- 2D heterostructure PtSeS/MoSeTe: r²SCAN+rVV10 binding energy 16.47 meV/Å², spacing 3.586 Å, interface dipole 0.279 eV
- NaPr2OsO6 in P2_1/c, at 600 K: DFT (r2SCAN) frequency below which heat is carried (50%) 49 cm-1, frequency below which heat is carried (90%) 128 cm-1
- AgZn2AlSe4(100) in I-42m, 5.8 Å film: HISS (remark: doubtful: it includes the strain energy of another functional's geometry) surface energy 0.61 J/m²
- Sc6Sn2O in P-3m1: DFT (r2SCAN) magnetisation 0.32 T, spin polarisation at Fermi level -1 %